DFT results

Compound & Space group & Case & Functional & Remark & Result \\
\hline
perovskite KNiF3 & Pm-3m & -1.5% biaxial strain in the (001) plane & SevenNet-l3i5 (machine-learned potential) & - & average volume per atom 13 Å³ per atom \\
sodium cobalt oxide Na$_2$Co$_5$O$_{10}$ & P-1, #2 & - & r2SCAN+U+rVV10 & - & mass density 4.46 g/cm3 \\
MoSi2-type OsAl$_2$ & - & - & PBE0 & - & calculated lowest direct bandgap 2.77 eV \\
ordered CoGa$_{0.25}$Al$_{0.75}$ & Pmmm, #47 & - & r2SCAN & - & imaginary relative permittivity (2nk) at 633 nm 20 \\
C$_9$H$_8$MnO$_8$ & P-1, #2 & - & r2SCAN+rVV10 & - & formation energy relative to the convex hull 119 meV per atom; cohesive energy E$_c$ 5.19 eV/atom; mass density 2.11 g/cm3 \\
ordered Cd$_{0.5}$Zn$_{0.5}$Se & R3m, #160 & - & r2SCAN & - & refractive index for light polarized perpendicular to the c axis 2.550; refractive index for light polarized along the c axis 2.573 \\
HfSnTe3S & P-1, triclinic & - & HSE12s & doubtful: it includes the strain energy of another functional's geometry & enthalpy of mixing ΔH$_{mix}$ from the C2/m end members HfSnS$_4$ and HfSnTe$_4$ 7.237 meV per atom \\
TaON & C2/m, #12 & - & r2SCAN & - & mass density 8.68 g/cm3; energy above the lowest-energy combination of other phases 44 meV per atom; cohesive energy E$_c$ 7.30 eV/atom \\